{"formula": "Sc2SiS(11-20)", "sg": "R-3m, no. 166", "case": "5.5-Å-thick slab", "xc": "r2SCAN+rVV10", "specific surface energy [J/m2]": 1.7}